Hf<sub>3</sub>Ni<sub>2</sub>Si<sub>3</sub> (space group Cmcm)
functional: a learned potential, harmonic, on a structure that the potential relaxed and DFT didn't
lowest Γ-point optical phonon frequency from a machine-learned potential (negative if imaginary): 73 cm⁻¹
ω<sub>max</sub>(Γ) (MLIP, no LO-TO splitting): 410 cm⁻¹
minimum phonon frequency over cell-doubling q-points with a machine-learned interatomic potential (negative values denote imaginary frequencies): 41 cm⁻¹
largest imaginary phonon frequency from a machine-learning potential (given as negative, 0 if none): 0 cm⁻¹
highest phonon wavenumber calculated with a machine-learning force field: 416 cm⁻¹
average phonon frequency from a machine-learning interatomic potential: 222 cm⁻¹